{"formula": "A15 Cr3Ga", "sg": "Pm-3n", "xc": "PET-OMATPES (a learned potential that was trained on r2SCAN), at its own relaxed structure and not DFT's", "volume of the conventional unit cell [Å³]": 94.48, "number of atoms in the cell": 8, "volume per atom [Å³]": 11.81}
{"formula": "orthorhombic Cu2HfTe3", "sg": "Imm2", "xc": "PET-OMat-S (machine-learned potential)", "volume of the conventional unit cell (Z = 2) [Å³]": 347.8, "volume per atom [Å³]": 28.99}
{"formula": "monoclinic Mg2Ag8Ga", "sg": "C2/m", "xc": "r2SCAN meta-GGA", "volume of the conventional unit cell (Z = 2) [Å³]": 381.3, "volume per atom [Å³]": 17.33}
{"formula": "cubic Ti3GaC", "sg": "Pm-3m", "xc": "r2SCAN meta-GGA", "volume of the conventional unit cell [Å³]": 71.25, "number of atoms in the cell": 5}
{"formula": "orthorhombic NpO2Cl2", "sg": "Pnma", "xc": "r2SCAN meta-GGA", "volume of the conventional unit cell (Z = 4) [Å³]": 428.4}
{"formula": "Be", "sg": "P63/mmc", "xc": "r2SCAN meta-GGA", "volume of the conventional unit cell [Å³]": 15.80, "number of atoms in the cell": 2}
{"formula": "Be4Se3O", "sg": "P-43m", "xc": "r2SCAN meta-GGA", "volume of the conventional unit cell [Å³]": 112.9, "number of atoms in the cell": 8}
{"formula": "TaMo3", "sg": "R-3m", "xc": "PET-OMAD-S (machine-learned potential)", "volume of the conventional unit cell (hexagonal axes) [Å³]": 190.0, "number of atoms in the cell": 12}
{"formula": "cubic ordered Hf0.25Ti0.75C", "sg": "Pm-3m", "xc": "PET-OMAD-S (machine-learned potential)", "volume of the conventional unit cell [Å³]": 84.73, "number of atoms in the cell": 8}
{"formula": "trigonal GeInSb3Te7", "sg": "P3m1", "xc": "DFT-LDA", "volume of the conventional unit cell [Å³]": 359.2, "number of formula units Z": 1}
{"formula": "double perovskite Ca2FeReO6", "xc": "DFT (PBEsol)", "remark": "doubtful", "volume of the conventional unit cell (Z = 2) [Å³]": 224.8, "volume per atom [Å³]": 11.24}
{"formula": "orthorhombic ScInS3", "sg": "Cmc2_1", "xc": "r2SCAN+rVV10", "volume of the conventional unit cell (20 atoms) [Å³]": 448.4}